When Nb3Ge2 [P4/mbm] is calculated with r2SCAN, the conventional cell volume (Z = 2) is 167.4 Å³. We ran PBEsol on HfSnS4 [I-4m2] and found that its conventional cell volume (12 atoms) is 308.9 Å³ and its volume per atom is 25.74 Å³. We ran rev-vdW-DF2 on RhSeSO8 [No. 8] and found that its conventional cell volume is 301.4 Å³ and its number of formula units Z is 2. When Hf2Ni2Bi3 [R3m] is calculated with r2SCAN, the conventional cell volume (hexagonal axes) is 509.7 Å³ and the number of atoms in the cell is 21. We ran r2SCAN on Cd5Sr [No. 216] and found that its conventional cell volume is 604.3 Å³ and its number of formula units Z is 4. When GeSbO3(AsO4) [P21] is calculated with r²SCAN+rVV10, the conventional cell volume is 283.4 Å³ and the number of atoms in the cell is 20. When Ga2Zn4N [No. 141] is calculated with PBEsol, the conventional cell volume is 399.2 Å³ and the number of atoms in the cell is 28. When MgO [Fm-3m] is calculated with MACE-MPA-0 (a learned potential that was trained on PBE), at its own relaxed structure and not DFT's, the conventional cell volume (Z = 4) is 77.12 Å³. When Cd5S3Te2 [No. 44] is calculated with SevenNet-l3i5+D3(BJ) (machine-learned potential), the conventional cell volume is 572.2 Å³ and the number of formula units Z is 2. When SnHfCaBaO6 [No. 82] is calculated with MACE-MPA-0+D3(BJ) (machine-learned potential), the conventional cell volume is 272.8 Å³ and the number of atoms in the cell is 20. We ran PBEsol on Zr2NiSi2 [P4/mbm] and found that its conventional cell volume is 157.6 Å³ and its number of atoms in the cell is 10. We ran optB88-vdW on cubic SrF2 [No. 225] and found that its conventional cell volume is 196.7 Å³ and its number of formula units Z is 4. We ran r2SCAN on BaMo2N4 [P-62c] and found that its conventional cell volume (Z = 2) is 250.9 Å³ and its volume per atom is 17.92 Å³. When Bi2Y6Sb3Te [No. 12] is calculated with r²SCAN+rVV10, the conventional cell volume (24 atoms) is 720.0 Å³. We ran SCAN on Zn2RbBO3H2 [No. 155] and found that its conventional cell volume (hexagonal axes) is 374.5 Å³ and its number of formula units Z is 3. When ZrCd2F8 [No. 121] is calculated with r²SCAN0, the conventional cell volume (22 atoms) is 291.1 Å³. When rutile HfO2 is calculated with LDA, the conventional cell volume is 72.35 Å³ and the number of atoms in the cell is 6. When Co2AgAl [P-6m2] is calculated with PBE, the conventional cell volume (4 atoms) is 53.42 Å³ and the volume per atom is 13.35 Å³. When BiBaRbO4 [No. 107] is calculated with r2SCAN, the conventional cell volume (Z = 2) is 247.1 Å³ and the volume per atom is 17.65 Å³. When SnBaO2S [No. 123] is calculated with PBEsol, the conventional cell volume (Z = 1) is 89.23 Å³. When BiCu4Ba2Sb3 [No. 115] is calculated with r2SCAN, the conventional cell volume is 241.1 Å³ and the number of formula units Z is 1. When Ag5Pt3 [No. 123] is calculated with LDA, the conventional cell volume is 123.8 Å³ and the number of atoms in the cell is 8. When KLuW2O8 [C2/c] is calculated with optB88-vdW, the conventional cell volume (48 atoms) is 625.0 Å³. We ran PBEsol on SiC [No. 156] and found that its conventional cell volume is 103.5 Å³ and its number of atoms in the cell is 10.